[DFT-r2SCAN] Ba2Sn in Pnma: volumetric mass density = 4.90 g/cm^3, energy relative to competing phases = -64 meV per atom, atomization energy per atom = 3.21 eV atom⁻¹
[r²SCAN+rVV10] BaSr2Cl6 in P-3m1: net magnetization = 0.00 μB per atom
[DFT-r2SCAN] Li2PtGa in F-43m: width of the hyperbolic energy window = 0.00 eV, C* value in CIELAB colour space = 13, lightness in CIE L*a*b* colour space = 90, CIELAB a* = -1, b* = 13, smallest eigenvalue of the plasma frequency tensor = 7.56 eV
[PBEsol+DMFT at 600 K with U = 6.8 eV and no U on the anions] Mn2O3 in R-3, #148, u: 6.8, double counting: following, kelvin: 600: magnetic-ion share of the DMFT DOS at the gap edge where that share is smaller (0 if gapless or if a wide band sets the gap) = 40 %
[r²SCAN+rVV10] Ta2S4I in P-3m1, #164: volumetric mass density = 6.62 g/cm^3, energy relative to competing phases = 47 meV per atom, atomization energy per atom = 5.34 eV atom⁻¹, electronic DOS g(E_F) = 0.64 per eV per atom
[DFT-r2SCAN] AgYSe2 in R-3m, #166: net magnetization = 0.00 μB per atom
[DFT-PBEsol] Li3AlF6 in R-3, #148: volumetric mass density = 2.79 g/cm^3
[DFT-PBEsol] LaMn4In8 in I4/mmm, #139: volume = 19.6 A^3/atom